Calculated properties

| Crystal | Symmetry | System | lab value | Method | Remark | Result |
|---|---|---|---|---|---|---|
| Ba3MgAg3 | C2/m, No. 12 | - | - | r²SCAN | - | resistivity–mean free path product along the worst axis 37.3 ×10⁻¹⁶ Ω m² |
| ZrP2O7 | Pnnm, No. 58 | Li at an interstitial site (Li_i), in the growth that favours it most | - | r²SCAN with HSE06 band edges | further charges may be stable; The perfect crystal gains by a distortion that a defect or a carrier set off in another calculation, so it is probably unstable at 0 K, and these numbers are for the undistorted form | energy of defect formation with the Fermi level at the gap centre 0.03 eV |
| AuCu3-type GdSn3 | - | - | - | r²SCAN | - | largest atomic magnetic moment 7.13 Bohr magnetons; J_s 0.00 T; unsigned degree of spin polarisation at E_F 0.00 %; energy advantage of parallel spin alignment over the best alternative arrangement -27 meV per magnetic atom |
| InAl4P3Bi2 | R3m | - | - | AM05 | doubtful: it includes the strain energy of another functional's geometry | ΔE_f -0.1 eV atom⁻¹ |
| Li2SiSe3 | Cmc21, No. 36 | - | - | r²SCAN | - | electron effective mass along c 0.50 m_0; a-axis electron effective mass 0.67 m_0; b-axis electron effective mass 0.91 m_0 |
| AlB2-type ZrB2 | P6/mmm | - | density = 6.09 g/cm³ (X-ray density), cohesive energy = 484.15 kcal/mol (derived from the formation enthalpy) | r²SCAN | - | density 6.07 g/cm3; decomposition energy (negative if stable) -279 meV per atom; cohesive energy per atom 7.09 eV atom⁻¹; density of states at the Fermi energy 0.09 per eV per atom |
| Cu2B2SeS3 | C2 | F on S's site, site 4c at 0.25 0.77 0.31 | - | r²SCAN with HSE06 band edges | further charges may be stable | ZPL position for hole capture by a center of charge -1 1.75 eV; relaxation energy for hole capture in charge state -1 0.37 eV; PL band maximum ħω_max for radiative capture of a VBM hole in charge state -1 1.37 eV; photoluminescence linewidth at room temperature for recombination of a valence-band hole with the defect in charge state -1 0.36 eV |
| LuGaO | P21/c, No. 14 | - | - | r²SCAN | - | density 9.04 g/cm3; decomposition energy (negative if stable) 72 meV per atom; density of states at the Fermi energy 0.13 per eV per atom |
| Rh2NbIn | P4/mmm | - | - | r²SCAN | metallic, and in good metals electrons carry most of the heat | ratio of bulk modulus to shear modulus 2.42; longitudinal speed of sound 5.34 km/s; shear wave velocity 2.76 km/s; average sound speed v_avg 3.09 km/s; T_Debye 364 K; minimum lattice thermal conductivity 0.95 W m⁻¹ K⁻¹ |
| ScCuO2 | P-421m, No. 113 | - | - | r²SCAN | doubtful | mean high-frequency relative permittivity 6.496; orientationally averaged refractive index in the long-wavelength limit 2.549 |
| RbNaVTe3 | Cmcm | - | - | r²SCAN+rVV10 | - | mean atomic volume 36 Å^3/atom |
| Ta2Si | Pnma | - | - | r²SCAN+rVV10 | - | average DOS within approximately ±0.4 eV of the Fermi level 0.330 states/eV per atom |
| Nb2IrCo3 | R-3m, No. 166 | - | - | HISS | - | lowest q = 0 optical phonon frequency ν_opt (minus sign if imaginary) -91.68 cm⁻¹ |
| InGaAlN3 | P3m1, No. 156 | -2% biaxial strain in the (11-20) plane | - | SCAN+rVV10 | - | mean atomic volume 12 Å^3/atom |
| Y2Pd5Ga4 | Fmmm, No. 69 | - | - | r²SCAN | - | EFG tensor eigenvalue V_zz for Y 3.19 ×10²¹ V/m²; Y-site field-gradient asymmetry parameter 0.79; EFG tensor eigenvalue V_zz for Ga -8.87 ×10²¹ V/m²; Ga-site field-gradient asymmetry parameter 0.47; Ga quadrupolar coupling magnitude 36.7 MHz; highest zero-field quadrupole resonance frequency of the Ga nuclei 19.0 MHz |
| ordered Ge0.5Si0.5S2 | I-4, No. 82 | - | - | HSE | - | theoretical electronic band gap 3.6 eV |
| NbTeF2 | P21/m | - | - | r²SCAN+rVV10 | - | magnetic moment per atom 0.0 μB/atom |
| HfTiZnAl | P4mm, No. 99 | - | - | r²SCAN | - | J_s 0.19 T; electron spin polarisation at ε_F 15 % |
| interface of Mg0.1875Zn0.8125Se with Ge, strained to Ge (110) | - | - | - | HSE06 with spin–orbit coupling | - | valence-band edge of Mg0.1875Zn0.8125Se above that of Ge -1.688 eV; theoretical energy gap of Mg0.1875Zn0.8125Se 2.498 eV; theoretical energy gap of Ge 0.716 eV |
| CaMoO4(101) surface | I41/amd, No. 141 | Ca termination above 2 O, from the bulk band edges | - | HSE | - | surface ionization potential 7.4 eV |
| Sr2AuSbO6 | C2/m | - | - | MACE-MPA-0 (machine-learned potential) | - | polycrystalline shear modulus in the Voigt-Reuss-Hill approximation 36.04 GPa; modulus of elasticity (Hill average) 95.57 GPa; Poisson's ratio (Voigt–Reuss–Hill average) 0.326; polycrystalline longitudinal sound velocity 4.598 km/s; polycrystalline shear wave velocity 2.337 km/s; θ_D from elastic constants 317.3 K |
| Mg2AgIn3 | Pmm2, No. 25 | - | - | r²SCAN | - | N(E_F) 0.38 per eV per atom |
| NbTe | P-6m2, No. 187 | - | - | r²SCAN | - | ΔE_f -0.2 eV atom⁻¹ |
| BiInS2 | P21/m | - | - | HSE | - | mean atomic volume 26 Å^3/atom |